First-principles data

| Formula | Space group | Method | Remark | Result |
|---|---|---|---|---|
| HfMoCN | I-4m2 | SevenNet-0 (machine-learned potential) | - | volume of the conventional unit cell (Z = 4) 181.0 Å³; volume per atom 11.31 Å³ |
| FeMn3O4 | C2/m | r2SCAN+U | - | volume of the conventional unit cell 172.6 Å³; number of formula units Z 2; volume per atom 10.79 Å³ |
| R8 Si | R-3 | spline MEAM (force field) | doubtful: this method may have relaxed the cell to another structure than the given one | volume of the conventional unit cell (hexagonal axes, 24 atoms) 413.1 Å³ |
| bcc Sn | Im-3m | PBE | - | volume of the conventional unit cell 55.27 Å³; number of atoms in the cell 2; volume per atom 27.63 Å³ |
| α-copper gallium oxide | - | HSE06 | - | volume of the conventional unit cell (hexagonal axes, Z = 3) 131.8 Å³; volume per atom 10.98 Å³ |
| Al2LaC2 | P-3m1 | MACE-MPA-0 (machine-learned potential) | - | volume of the conventional unit cell (Z = 1) 70.26 Å³; volume per atom 14.05 Å³ |
| NaGe6 | Cmcm | GFN1-xTB (tight binding) | doubtful: it relaxed to a cell whose proportions differ from the given one's by over 8% | volume of the conventional unit cell (28 atoms) 639.8 Å³ |
| GaAl3Ru4 | Im-3m | PBEsol | - | volume of the conventional unit cell 211.5 Å³; number of formula units Z 2 |
| Nb5TaNa2O16 | P1 | PBEsol | doubtful: the cell isn't fully relaxed | volume of the conventional unit cell 291.9 Å³; number of formula units Z 1 |
| Sc4Ir2Pd | R-3m | r2SCAN | - | volume of the conventional unit cell (hexagonal axes, Z = 3) 395.9 Å³ |
| L12 Au3Ni | Pm-3m | revTPSS | - | volume of the conventional unit cell (Z = 1) 61.60 Å³; volume per atom 15.40 Å³ |
| HgAg2SiTe4 | I-42m | PBEsol | - | volume of the conventional unit cell (16 atoms) 489.2 Å³ |
| VSbS4 | C2/m | r2SCAN+rVV10 | - | volume of the conventional unit cell (12 atoms) 253.4 Å³; volume per atom 21.12 Å³ |
| HfGeO4 (hafnium germanate) | I41/a | r2SCAN | - | volume of the conventional unit cell (Z = 4) 247.9 Å³ |
| NbFeSb (niobium iron antimonide) | F-43m | HSE06 | - | volume of the conventional unit cell 203.3 Å³; number of atoms in the cell 12; volume per atom 16.94 Å³ |
| La2BiAlO6 | Fm-3m | PBEsol | - | volume of the conventional unit cell 542.1 Å³; number of atoms in the cell 40 |